Calculated properties

Crystal & Space group & Functional & Remark & Highest optical phonon frequency at Γ [1/cm] \\
\hline
AgAl3 & #221 & GGA-PBEsol & without LO-TO splitting & 286 \\
MgZn2Se2Te & #156 & PET-OMAD-S (machine-learned potential) & without LO-TO splitting & 278 \\